DFT results

With DFT (LDA), we obtain for trigonal NbMo2Se2Te4 (space group P3m1) a volume of the unit cell (Z = 1) of 211.7 Å³ and a volume per atom of 23.52 Å³.